First-principles data

With DFT-PBEsol, we obtain for VSi7C8 (P3m1) a volume of the conventional unit cell (Z = 1) of 168.2 Å³.
With hybrid DFT (HSE06), we obtain for Ca₂BN₂(N₃) (#166) a cell volume V (hexagonal axes) of 373.9 Å³ and a number of formula units Z of 3.
With DFT (r2SCAN), we obtain for In₂Sn₇ (#162) a unit cell volume of 245.3 Å³ and a number of formula units Z of 1.
With r2SCAN+U, we obtain for nickel tungstate (#13) a unit cell volume of 128.6 Å³ and a number of atoms in the cell of 12.
Calculations on Mg₂Sb₂S₄BrCl (#8) with PET-OMAD-S (machine-learned potential) yield a conventional cell volume of 445.4 Å³ and a number of formula units Z of 2.
With DFT (r2SCAN), we obtain for Mg5HgGa3Al (P4mm) a cell volume V of 190.2 Å³, a number of atoms in the cell of 10 and a volume per atom of 19.02 Å³.
Calculations on Pb2CGe (Pmn21) with DFT (r2SCAN) yield a volume of the unit cell of 197.4 Å³ and a number of atoms in the cell of 8.
Calculations on MgZnSi₂O₆ (#23) with r2SCAN+D3(BJ)-ATM yield a unit cell volume of 555.1 Å³, a number of formula units Z of 4 and a volume per atom of 13.88 Å³.